DFT (LDA) run on In3Ga3As2Sb4 (P3m1), neutral indium interstitial, 36-atom simulation cell, with respect to the elemental phases (remark: doubtful: it includes the strain energy of another functional's geometry) finished: formation energy E_f = 1.12 eV
PET-OMat-S+D3(BJ) (machine-learned potential) run on In4Ga2PAs5 (Pmm2), neutral As vacancy (site 2 of 5), 24-atom cell, from the pure elements finished: formation energy E_f = 2.21 eV
hybrid DFT (HSE06) run on La2Pt3Sn (P63/mmc), neutral Pt-on-Sn antisite, 36-atom cell, from the pure elements (remark: doubtful: it includes the strain energy of another functional's geometry) finished: formation energy E_f = 0.28 eV
DFT-PBEsol run on Mg3Pb4S7 (R-3m), neutral sulfur-site vacancy (site 4 of 4), 42-atom simulation cell, with respect to the elemental phases finished: formation energy E_f = 3.40 eV
r²SCAN+SOC run on Sc4Ir3Ag (R-3m), neutral Ir-on-Ag antisite, 32-atom cell, from the pure elements (remark: doubtful: it includes the strain energy of another functional's geometry) finished: formation energy E_f = -1.41 eV
MACE-MPA-0 (machine-learned potential) run on TiMnIrSn (F-43m), neutral iridium-on-manganese antisite defect, 32-atom simulation cell, with respect to the elemental phases finished: formation energy E_f = -0.30 eV
hybrid DFT (HSE06) run on Yb2SnGe2 (P4/mbm), neutral germanium-site vacancy, 30-atom simulation cell, with respect to the elemental phases (remark: doubtful: it includes the strain energy of another functional's geometry) finished: formation energy E_f = 0.65 eV
DFT (r2SCAN) run on Cu2Ge (P-62m), neutral copper-site vacancy, at (0.7, 0, 0.5), Wyckoff 3g, in the Cu-rich regime finished: formation energy E_f = -0.08 eV
DFT (r2SCAN) run on CdZn2Se2Te (Cm), neutral Zn vacancy (site 3 of 4), 36-atom cell, from the pure elements finished: formation energy E_f = 3.33 eV
DFT (r2SCAN) run on CaYPd4Al2 (P-6m2), neutral calcium-site vacancy, Ca-rich regime finished: formation energy E_f = 3.28 eV
DFT (r2SCAN) run on Zr3MoRu2Si3 (Cm), neutral silicon-site vacancy (next to 1 Mo, 2 Ru and 6 Zr), 27-atom simulation cell, with respect to the elemental phases finished: formation energy E_f = 4.04 eV
DFT (r2SCAN) run on Ti6PdAl3 (P21/m), neutral palladium-site vacancy, Pd-rich regime finished: formation energy E_f = 2.97 eV